Simulation summary

- Sn2Nb2O5 (Immm): r2SCAN+rVV10 cell volume V (Z = 2) 346.0 Å³
- FeB-type MnB: DFT-PBEsol cell volume V (8 atoms) 64.56 Å³